Interstitial H next to interstitial H in CuAu-I ordered InGaAs2 [P-4m2] (an ordered alloy) was studied in HSE, where its pairing energy (energy released on pairing) for Fermi level at the valence band maximum equals 0.17 eV, its pairing energy (energy released on pairing) for Fermi level in the middle of the gap equals 0.80 eV, its pairing energy (energy released on pairing) for Fermi level at the conduction band minimum equals 1.42 eV and its pairing energy (energy released on pairing) for neutral pair from neutral constituents equals 1.42 eV.

Within HSE, the N-Nb pair (N_O–Nb_Zr) in monoclinic zirconia (remark: N_O–Nb_Zr(+5) may not be converged) is found to have a pairing energy (energy released on pairing) for (N_O-Nb_Zr)••••• from N_O•••• + Nb_Zr• of -0.49 eV.

Within r²SCAN, the Ca-Nb pair (Ca_Hf–Nb_Hf) in baddeleyite-type hafnium oxide is found to have a pairing energy (energy released on pairing) for (Ca_Hf-Nb_Hf)′ from Ca_Hf′′ + Nb_Hf• of 0.63 eV, a pairing energy (energy released on pairing) for (Ca_Hf-Nb_Hf)′′ from Ca_Hf′′ + Nb_Hf× of 0.15 eV and a pairing energy (energy released on pairing) for (Ca_Hf-Nb_Hf)′′′ from Ca_Hf′′ + Nb_Hf′ of -0.35 eV.

The C-Ti pair (C_Si–Ti_Si) in beta-silicon nitride was studied in r²SCAN, where its pairing energy (energy released on pairing) for (C_Si-Ti_Si)• from C_Si• + Ti_Si× equals 0.64 eV, its pairing energy (energy released on pairing) for (C_Si-Ti_Si)× from C_Si× + Ti_Si× equals 0.32 eV, its pairing energy (energy released on pairing) for (C_Si-Ti_Si)′ from C_Si× + Ti_Si′ equals 0.67 eV, its pairing energy (energy released on pairing) for (C_Si-Ti_Si)′′ from C_Si′ + Ti_Si′ equals 0.88 eV and its pairing energy (energy released on pairing) for (C_Si-Ti_Si)′′′ from C_Si′′ + Ti_Si′ equals -0.03 eV.

Within HSE, the Ge-Ge pair (Ge_C–Ge_C) in cubic diamond (carbon) is found to have a pairing energy (energy released on pairing) for Fermi level at the valence band maximum of -2.18 eV, a pairing energy (energy released on pairing) for Fermi level in the middle of the gap of -2.74 eV, a pairing energy (energy released on pairing) for Fermi level at the conduction band minimum of -2.74 eV and a pairing energy (energy released on pairing) for neutral pair from neutral constituents of -2.74 eV.

Within r²SCAN, N on O's site next to interstitial H in α-Al2O3 [R-3c] is found to have a pairing energy (energy released on pairing) for (N_O-Hᵢ)•• from N_O• + Hᵢ• of -0.32 eV, a pairing energy (energy released on pairing) for (N_O-Hᵢ)• from N_O× + Hᵢ• of 0.54 eV, a pairing energy (energy released on pairing) for (N_O-Hᵢ)× from N_O′ + Hᵢ• of 2.42 eV and a pairing energy (energy released on pairing) for (N_O-Hᵢ)′′ from N_O′ + Hᵢ′ of -0.42 eV.

The Sn-Sn pair (Sn_In–Sn_In) in IGZO [P2/m, monoclinic] (ordered alloy phase) was studied in HSE, where its pairing energy (energy released on pairing) for (Sn_In-Sn_In)•• from Sn_In• + Sn_In• equals -0.44 eV.

Ge on Al's site next to Li on Al's site in wurtzite AlN [P63mc] was studied in r²SCAN, where its pairing energy (energy released on pairing) for (Ge_Al-Li_Al)• from Ge_Al• + Li_Al× equals 0.28 eV, its pairing energy (energy released on pairing) for (Ge_Al-Li_Al)× from Ge_Al• + Li_Al′ equals 0.72 eV and its pairing energy (energy released on pairing) for (Ge_Al-Li_Al)′ from Ge_Al• + Li_Al′′ equals 1.19 eV.